MgCuW2O8 (space group P2)
functional: PET-OMat-S (machine-learned potential)
cell volume (Z = 1): 137.2 Å³
volume per atom: 11.43 Å³

SbBiO4 (space group Cmcm)
functional: rSCAN
cell volume: 325.4 Å³
number of atoms in the cell: 24
volume per atom: 13.56 Å³

Pt5Cu2Sn (space group P4/mmm)
functional: DFT (r2SCAN)
cell volume (Z = 1): 118.8 Å³

LiRuS3 (space group R-3)
functional: vdW-DF3-opt2
cell volume (hexagonal axes): 506.8 Å³
number of formula units Z: 6

Mg3Si2GeAs6 (space group P31m)
functional: MACE-MPA-0 (machine-learned potential)
cell volume (12 atoms): 308.6 Å³

Be2CrCo (space group Fm-3m)
functional: DFT-PBEsol
cell volume: 148.2 Å³
number of atoms in the cell: 16
volume per atom: 9.261 Å³

RbKMoCl4Br2 (space group C2)
functional: DFT (r2SCAN)
cell volume (18 atoms): 531.8 Å³

TaNb3Pt5 (space group Imm2)
functional: PET-OMat-S (machine-learned potential)
cell volume (18 atoms): 299.3 Å³
volume per atom: 16.63 Å³

CoSbS (space group Pbca)
functional: DFT (r2SCAN)
cell volume: 403.2 Å³
number of atoms in the cell: 24
volume per atom: 16.80 Å³

C18H8CuF4N2O4 (space group P-1)
functional: r²SCAN+rVV10
cell volume (Z = 2): 745.9 Å³

CuZnVO4 (space group Cmcm)
functional: DFT (r2SCAN)
cell volume: 307.2 Å³
number of atoms in the cell: 28

Ni4Sn2As2O13 (space group Imm2)
functional: PBE+U
cell volume: 473.8 Å³
number of formula units Z: 2